Computed values

## Sr₂NiFeO₆ (I4/mmm)
DFT (r2SCAN) results
cell volume V (40 atoms): 440.0 Å³
volume per atom: 11.00 Å³

## (H₃O)₄(N₂O₅)(NO₃)₄ (C2)
r2SCAN+rVV10 results
cell volume V (Z = 2): 773.8 Å³

## ScCu₂GaO₄ (C2/m)
DFT-PBEsol results
cell volume V (Z = 2): 189.0 Å³

## ordered Ta₀.₈₇₅Nb₀.₁₂₅N (P-6m2)
HSE12s results
cell volume V: 166.8 Å³
number of atoms in the cell: 16
volume per atom: 10.42 Å³

## C₂₆H₃₈N₄NiO₄ (P-1)
r2SCAN+rVV10 results
cell volume V: 598.6 Å³
number of atoms in the cell: 73

## Er₂CCl₂ (P-3m1)
MACE-MPA-0+D3(BJ) (machine-learned potential) results
cell volume V: 108.0 Å³
number of formula units Z: 1

## CePO4 (P21/c)
r2SCAN+U results
cell volume V: 302.9 Å³
number of formula units Z: 4

## AlIn₂N₂P (Imm2)
SevenNet-l3i5 (machine-learned potential) results
cell volume V: 203.9 Å³
number of atoms in the cell: 12

## YRe₄Si₂ (P4₂/mnm)
DFT (r2SCAN) results
cell volume V: 223.4 Å³
number of atoms in the cell: 14

## TiTaRh₅Pt (Pmm2)
BLYP results
cell volume V: 123.1 Å³
number of atoms in the cell: 8
volume per atom: 15.39 Å³

## ScTiO₃ (Pnma)
DFT (r2SCAN) results
cell volume V: 209.0 Å³
number of atoms in the cell: 20

## fcc Cu
GFN1-xTB (tight binding) results
cell volume V (4 atoms): 55.92 Å³
volume per atom: 13.98 Å³

## PtB (P6₃/mmc)
PBEsol+SOC results
cell volume V: 43.34 Å³
number of formula units Z: 2

## Pb2MgN6Ge6O6 (R-3)
hybrid DFT (HSE06) results
cell volume V (hexagonal axes): 1088 Å³
number of atoms in the cell: 63
volume per atom: 17.27 Å³

## NdRhGe₃ (I4mm)
DFT (r2SCAN) results
cell volume V (10 atoms): 194.3 Å³

## CdHg3Te4 (P-43m)
DFT-PBEsol results
cell volume V: 275.4 Å³
number of formula units Z: 1
volume per atom: 34.42 Å³